formula & symmetry & functional & result \\
\hline
spodiosite-type Ca$_{2}$(PO$_{4}$)Cl & - & r2SCAN meta-GGA & EFG V$_{zz}$ (P) 0.78 ×10²¹ V/m²; asymmetry parameter η of the P EFG tensor 0.40; EFG V$_{zz}$ (Cl) -4.32 ×10²¹ V/m²; asymmetry parameter η of the Cl EFG tensor 0.24; magnitude of the Cl quadrupole coupling constant 8.54 MHz; frequency of the uppermost Cl NQR line 4.31 MHz \\
Na$_{2}$Ga$_{2}$SiS$_{6}$ & Fdd2, No. 43 & r2SCAN meta-GGA & EFG V$_{zz}$ (Na) 0.90 ×10²¹ V/m²; asymmetry parameter η of the Na EFG tensor 0.75; magnitude of the Na quadrupole coupling constant 2.26 MHz; frequency of the uppermost Na NQR line 1.23 MHz; EFG V$_{zz}$ (Ga) -3.54 ×10²¹ V/m²; asymmetry parameter η of the Ga EFG tensor 0.76 \\
CoAl$_{6}$ & Cmcm, No. 63 & r2SCAN meta-GGA & EFG V$_{zz}$ (Co) 1.45 ×10²¹ V/m²; asymmetry parameter η of the Co EFG tensor 0.85; magnitude of the Co quadrupole coupling constant 14.7 MHz; frequency of the uppermost Co NQR line 2.91 MHz \\
YMn4Ga4Al4 & I4/mmm & r2SCAN meta-GGA & EFG V$_{zz}$ (Ga) -7.17 ×10²¹ V/m²; asymmetry parameter η of the Ga EFG tensor 0.29; magnitude of the Ga quadrupole coupling constant 29.7 MHz; frequency of the uppermost Ga NQR line 15.0 MHz; EFG V$_{zz}$ (Al) 3.08 ×10²¹ V/m²; asymmetry parameter η of the Al EFG tensor 0.90 \\
Ta$_{2}$MoCo & P4/mmm, No. 123 & r2SCAN meta-GGA & EFG V$_{zz}$ (Ta) 6.39 ×10²¹ V/m²; asymmetry parameter η of the Ta EFG tensor 0.00; magnitude of the Ta quadrupole coupling constant 490 MHz; frequency of the uppermost Ta NQR line 105 MHz; EFG V$_{zz}$ (Mo) 4.52 ×10²¹ V/m²; asymmetry parameter η of the Mo EFG tensor 0.00 \\
Sr$_{2}$RuGaN & P4/mmm, No. 123 & r2SCAN meta-GGA & EFG V$_{zz}$ (N) -5.25 ×10²¹ V/m²; asymmetry parameter η of the N EFG tensor 0.00; magnitude of the N quadrupole coupling constant 2.60 MHz; frequency of the uppermost N NQR line 1.95 MHz \\
CsPb$_{2}$GaCl$_{8}$ & P$\bar{1}$, No. 2 & r²SCAN+rVV10 & EFG V$_{zz}$ (Ga) 2.24 ×10²¹ V/m²; asymmetry parameter η of the Ga EFG tensor 0.13; magnitude of the Ga quadrupole coupling constant 9.28 MHz; frequency of the uppermost Ga NQR line 4.65 MHz \\
Mg$_{6}$AuIn$_{2}$ & P$\bar{6}$2m, No. 189 & r2SCAN meta-GGA & EFG V$_{zz}$ (In) 14.1 ×10²¹ V/m²; asymmetry parameter η of the In EFG tensor 0.00; magnitude of the In quadrupole coupling constant 264 MHz; frequency of the uppermost In NQR line 44.0 MHz \\
La2YMg2 & Cmmm & r2SCAN meta-GGA & EFG V$_{zz}$ (La) 9.46 ×10²¹ V/m²; asymmetry parameter η of the La EFG tensor 0.94; magnitude of the La quadrupole coupling constant 47.1 MHz; frequency of the uppermost La NQR line 9.14 MHz; EFG V$_{zz}$ (Y) 3.19 ×10²¹ V/m²; asymmetry parameter η of the Y EFG tensor 0.14 \\
Y$_{2}$Co$_{3}$Si & P6$_{3}$/mmc, No. 194 & r2SCAN meta-GGA & EFG V$_{zz}$ (Y) -1.45 ×10²¹ V/m²; asymmetry parameter η of the Y EFG tensor 0.00; EFG V$_{zz}$ (Co) -1.37 ×10²¹ V/m²; asymmetry parameter η of the Co EFG tensor 0.27; magnitude of the Co quadrupole coupling constant 13.9 MHz; frequency of the uppermost Co NQR line 2.96 MHz \\
Ba$_{3}$Rh(CN)$_{3}$ & P6$_{3}$/m, No. 176 & r2SCAN meta-GGA & EFG V$_{zz}$ (C) -5.33 ×10²¹ V/m²; asymmetry parameter η of the C EFG tensor 0.16; EFG V$_{zz}$ (N) -4.10 ×10²¹ V/m²; asymmetry parameter η of the N EFG tensor 0.72; magnitude of the N quadrupole coupling constant 2.03 MHz; frequency of the uppermost N NQR line 1.89 MHz \\
Zr$_{4}$C$_{2}$Te & R$\bar{3}$m, No. 166 & r2SCAN meta-GGA & EFG V$_{zz}$ (C) 0.09 ×10²¹ V/m²; asymmetry parameter η of the C EFG tensor 0.00; EFG V$_{zz}$ (Te) 11.7 ×10²¹ V/m²; asymmetry parameter η of the Te EFG tensor 0.00 \\
BaWN$_{3}$ & C2, No. 5 & r2SCAN meta-GGA & EFG V$_{zz}$ (Ba) 8.52 ×10²¹ V/m²; asymmetry parameter η of the Ba EFG tensor 0.55; magnitude of the Ba quadrupole coupling constant 48.6 MHz; frequency of the uppermost Ba NQR line 25.5 MHz; EFG V$_{zz}$ (W) -17.5 ×10²¹ V/m²; asymmetry parameter η of the W EFG tensor 0.24 \\
CsNiHfS3 & P-1 & r2SCAN meta-GGA & EFG V$_{zz}$ (Cs) -10.8 ×10²¹ V/m²; asymmetry parameter η of the Cs EFG tensor 0.48; magnitude of the Cs quadrupole coupling constant 0.894 MHz; frequency of the uppermost Cs NQR line 0.187 MHz; EFG V$_{zz}$ (Ni) 7.13 ×10²¹ V/m²; asymmetry parameter η of the Ni EFG tensor 0.01 \\
Co$_{2}$Rh$_{4}$Ir$_{5}$ & C2/m, No. 12 & r2SCAN meta-GGA & EFG V$_{zz}$ (Co) 2.15 ×10²¹ V/m²; magnitude of the Co quadrupole coupling constant 21.9 MHz; frequency of the uppermost Co NQR line 4.67 MHz \\
SrScAs & P4/nmm, No. 129 & r²SCAN+rVV10 & EFG V$_{zz}$ (Sr) -1.24 ×10²¹ V/m²; asymmetry parameter η of the Sr EFG tensor 0.00; magnitude of the Sr quadrupole coupling constant 9.16 MHz; frequency of the uppermost Sr NQR line 1.53 MHz; EFG V$_{zz}$ (Sc) 0.68 ×10²¹ V/m²; asymmetry parameter η of the Sc EFG tensor 0.00 \\
Hf$_{4}$CuSi$_{4}$ & C2/m, No. 12 & r2SCAN meta-GGA & EFG V$_{zz}$ (Cu) -3.02 ×10²¹ V/m²; asymmetry parameter η of the Cu EFG tensor 0.06; magnitude of the Cu quadrupole coupling constant 16.0 MHz; frequency of the uppermost Cu NQR line 8.03 MHz \\
Na$_{4}$CoO$_{4}$ & P$\bar{1}$, No. 2 & r²SCAN+U & EFG V$_{zz}$ (Co) -3.06 ×10²¹ V/m²; asymmetry parameter η of the Co EFG tensor 0.42; magnitude of the Co quadrupole coupling constant 31.1 MHz; frequency of the uppermost Co NQR line 6.54 MHz \\
K3PbIn3Br8 & R-3m & r²SCAN+rVV10 & EFG V$_{zz}$ (In) 1.18 ×10²¹ V/m²; asymmetry parameter η of the In EFG tensor 0.56; magnitude of the In quadrupole coupling constant 22.1 MHz; frequency of the uppermost In NQR line 3.59 MHz \\
GdCoOsSi$_{2}$ & I$\bar{4}$m2, No. 119 & r2SCAN meta-GGA & EFG V$_{zz}$ (Gd) -12.7 ×10²¹ V/m²; asymmetry parameter η of the Gd EFG tensor 0.00; magnitude of the Gd quadrupole coupling constant 391 MHz; frequency of the uppermost Gd NQR line 196 MHz; EFG V$_{zz}$ (Co) -1.09 ×10²¹ V/m²; asymmetry parameter η of the Co EFG tensor 0.02 \\
Ta$_{3}$InB$_{2}$ & P6$_{3}$/mmc, No. 194 & r2SCAN meta-GGA & EFG V$_{zz}$ (In) -20.2 ×10²¹ V/m²; asymmetry parameter η of the In EFG tensor 0.00; magnitude of the In quadrupole coupling constant 377 MHz; frequency of the uppermost In NQR line 62.8 MHz; EFG V$_{zz}$ (B) 0.27 ×10²¹ V/m²; asymmetry parameter η of the B EFG tensor 0.00 \\
Mg(H$_{2}$SO$_{4}$)$_{2}$(HSO$_{4}$)$_{2}$ & P2$_{1}$/c, No. 14 & r²SCAN+rVV10 & EFG V$_{zz}$ (Mg) 0.46 ×10²¹ V/m²; asymmetry parameter η of the Mg EFG tensor 0.81; magnitude of the Mg quadrupole coupling constant 2.20 MHz; frequency of the uppermost Mg NQR line 0.602 MHz \\
K3CaHP2O8 & C2/m & r2SCAN meta-GGA & EFG V$_{zz}$ (Ca) 0.39 ×10²¹ V/m²; asymmetry parameter η of the Ca EFG tensor 0.88; magnitude of the Ca quadrupole coupling constant 0.389 MHz; frequency of the uppermost Ca NQR line 0.077 MHz; EFG V$_{zz}$ (H) 0.28 ×10²¹ V/m²; asymmetry parameter η of the H EFG tensor 0.98 \\
RaCo(SO$_{4}$)$_{2}$ & P$\bar{1}$, No. 2 & r²SCAN+U & EFG V$_{zz}$ (Ra) -32.4 ×10²¹ V/m²; asymmetry parameter η of the Ra EFG tensor 0.47; EFG V$_{zz}$ (Co) 8.91 ×10²¹ V/m²; asymmetry parameter η of the Co EFG tensor 0.61; magnitude of the Co quadrupole coupling constant 90.5 MHz; frequency of the uppermost Co NQR line 18.6 MHz \\